At the DFT-r2SCAN level, MnAl$_2$ (space group C2/c, #15) shows an average partial charge on manganese by Bader partitioning of -0.89 e and an average partial charge on aluminum by Bader partitioning of 0.45 e.